Computed values

Task: estimate the r2SCAN meta-GGA result for SnWTi6 [No. 38].
Answer: logarithmic volume derivative of the magnetic moment 2.82 and hydrostatic bulk modulus 126 GPa

Q: What does r2SCAN meta-GGA give for TlBiCd2O6 [P21/c]?
A: The volume per atom is 13 Å³/atom.

Task: estimate the HSE06 hybrid DFT result for SrSbF [P21/m].
Answer: calculated bandgap energy 0.0 eV

Task: estimate the r2SCAN meta-GGA result for SnPt2Sc [No. 194].
Answer: shear modulus 52.3 GPa, modulus of elasticity 141 GPa, Poisson's ratio 0.35, D_calc 12.3 g/cm³, hydrostatic bulk modulus 157 GPa and universal anisotropy factor A_U 0.24

Task: estimate the r2SCAN meta-GGA result for Au3Sb2 [No. 15].
Answer: imaginary part of the interband dielectric function at 3 eV 13 and imaginary part of the interband dielectric function at 5 eV 6.6

Q: What does r2SCAN meta-GGA give for SnPt2SrSb [No. 11]?
A: The calculated E_g (with SOC) is 0.00 eV.

Q: What does HSE06 with spin–orbit coupling give for electrons in Ba5Sb4 [Cmce]?
A: The Seebeck coefficient S at room temperature and doping concentration 1e+18 cm⁻³ is -682 μV/K, the Seebeck coefficient S at room temperature and doping concentration 1e+19 cm⁻³ is -484 μV/K, the Seebeck coefficient S at room temperature and doping concentration 1e+20 cm⁻³ is -290 μV/K and the Seebeck coefficient S at room temperature and doping concentration 1e+21 cm⁻³ is -115 μV/K.

Q: What does r2SCAN meta-GGA give for the Ga2Au2AgCa(10-10) surface [No. 164] (AuGa termination above AuGa)?
A: The work function is 4.5 eV.

Q: What does r2SCAN meta-GGA give for EuCuGa3 [I4mm]?
A: The first-neighbor distance r(Cu–Ga) is 2.40 angstrom and the first-neighbor distance r(Eu–Ga) is 3.17 angstrom.

Task: estimate the PET-MAD-S 1.6 (machine-learned potential) result for Ag3YMg2 [No. 123].
Answer: volume per atom 20 Å³/atom

Q: What does r²SCAN+rVV10 give for the stannite SnCdAg2S4(1 0 3) surface (S termination above Sn, from the bulk band edges)?
A: The surface EA is 5.2 eV.

Task: estimate the r²SCAN+rVV10 result for C13H14Cl2CoN2 [No. 44].
Answer: electron effective mass m_n* (density of states) 19 m0, effective density of states for electrons at room temperature 2e+21 cm^-3, gap to the next-higher conduction band in the same spin channel 0.01 eV, hole effective mass m_p* 1.7 m0, hole density-of-states effective mass 3.5 m0 and effective DOS N_v (T = 300 K) 1.7e+20 cm^-3

Q: What does rev-vdW-DF2 give for AlPt6Ge [No. 121] (remark: doubtful: it includes the strain energy of another functional's geometry)?
A: The ΔE_f is -0.5 eV atom⁻¹.

Task: estimate the r²SCAN+rVV10 shifted to the HSE06 gap result for ZnBa2As2 [No. 72].
Answer: n (E ∥ a, λ = 589 nm) 3.63, refractive index at 589 nm for light polarized along b 3.62 and n_c(589 nm) 3.94

Q: What does r²SCAN with HSE06 band edges give for Ti vacancy in SrMg3TiN4 [I41/a] (in the growth that favours it most)?
A: The formation energy in the +4 charge state with the Fermi level at the valence band maximum is 1.40 eV, the formation energy in the +3 charge state with the Fermi level at the valence band maximum is 1.61 eV, the formation energy in the +2 charge state with the Fermi level at the valence band maximum is 2.74 eV, the formation energy in the +1 charge state with the Fermi level at the valence band maximum is 4.41 eV, the formation energy in the -1 charge state with the Fermi level at the valence band maximum is 7.93 eV and the formation energy in the -2 charge state with the Fermi level at the valence band maximum is 9.75 eV.

Task: estimate the r2SCAN meta-GGA result for Ir5CoSc2B2 [No. 127].
Answer: N(E_F) with SOC 0.40 per eV per atom and cohesion energy calculated with SO coupling 6.43 eV atom⁻¹

Task: estimate the r2SCAN meta-GGA result for Hf2ScCaN4 [No. 74].
Answer: L* 35, CIE a* -3, CIELAB b* -29 and CIELAB chroma C* 29

Q: What does DFT-LDA give for In3BiPt [Cm]?
A: The average DOS within approximately ±0.4 eV of the Fermi level is 0.421 states/eV per atom.

Q: What does r2SCAN meta-GGA give for Tb5Si3C [No. 193]?
A: The reflectivity at 450 nm is 43 %, the reflectivity at 550 nm is 48 %, the reflectivity at 633 nm is 42 % and the reflectivity at 650 nm is 42 %.

Task: estimate the HSE06 hybrid DFT result for Mo3Se3I [No. 148].
Answer: calculated bandgap E_g for a single spin orientation 1.98 eV

Task: estimate the r²SCAN+rVV10 result for VBa3S5 [No. 62].
Answer: Ba root mean square displacement (1D RMSD) at 0 K 0.041 angstrom, V root mean square displacement (1D RMSD) at 0 K 0.043 angstrom and S root mean square displacement (1D RMSD) at 0 K 0.059 angstrom

Q: What does r²SCAN with HSE06 band edges give for N on Se's site in AgCuGa2Se4 [I-4]?
A: The transition level ε(0/-1) measured from the VBM is 0.05 eV and the transition level ε(0/-1) measured down from the CBM is 1.26 eV.

Task: estimate the r²SCAN+rVV10 with HSE06 band edges result for a H interstitial (H_i) in IrTe6Br3 [No. 167] (at the allowed chemical potentials that minimize its formation energy) (remark: further charges may be stable).
Answer: defect formation energy at mid-gap 1.21 eV

Task: estimate the r²SCAN+rVV10 result for rhombohedral Bi(0001) on top of monoclinic GeS2(001) (remark: this method failed a lab check: work of separation).
Answer: ideal work of separation (W_sep) 0.22 J m⁻²

Task: estimate the HSE06 with spin–orbit coupling result for ScSeS [No. 12].
Answer: largest principal value of the undoped σ/τ tensor at 600 K 0.0019 ×10¹⁸ per Ω m s, largest principal value of the undoped σ/τ tensor at 900 K 0.078 ×10¹⁸ per Ω m s, second-largest principal value of intrinsic σ/τ at 600 K 0.0012 ×10¹⁸ per Ω m s, second-largest principal value of intrinsic σ/τ at 900 K 0.040 ×10¹⁸ per Ω m s, σ_3/τ (undoped, 600 K) 0.00056 ×10¹⁸ per Ω m s and σ_3/τ (undoped, 900 K) 0.021 ×10¹⁸ per Ω m s

Task: estimate the r2SCAN meta-GGA result for Ru4ZrSc5 [No. 123].
Answer: J_s 0.048 T and spin polarization ratio at the Fermi level -8 %

Task: estimate the r²SCAN+U result for Sr3CaNi2W2O12 [P1].
Answer: ΔE_f -2.6 eV atom⁻¹

Task: estimate the PBEsol with spin–orbit coupling result for distorted 1T-NbTe2.
Answer: ħω_p 2.1 eV, Fermi velocity v_F (rms) 0.34 ×10⁶ m/s, D(E_F) including both spins 0.36 per eV per atom, Eliashberg coupling constant λ 0.35, λ_tr 0.37 and phonon energy at 50% of the integrated transport EPC strength λ_tr 10 meV

Q: What does r²SCAN+D3(BJ) give for ordered Cs0.25Rb1.75Te [No. 6] (remark: doubtful: it includes the strain energy of another functional's geometry)?
A: The ΔE_f is -1.2 eV atom⁻¹.

Task: estimate the r2SCAN meta-GGA result for PdLiRbF6 [No. 149].
Answer: V_zz at the Rb nucleus -7.17 ×10²¹ V/m², asymmetry parameter η of the Rb EFG tensor 0.00, Rb quadrupolar coupling constant C_Q (absolute value) 23.2 MHz, highest Rb NQR frequency 11.6 MHz, V_zz at the Li nucleus 0.012 ×10²¹ V/m² and asymmetry parameter η of the Li EFG tensor 0.00

Q: What does r2SCAN meta-GGA give for Zr3Ba2S8 [No. 12]?
A: The net magnetization is 0.0 μB per atom.

Task: estimate the r2SCAN meta-GGA result for Sc4Co3Au [P4/mmm].
Answer: DOS at the Fermi level 0.40 per eV per atom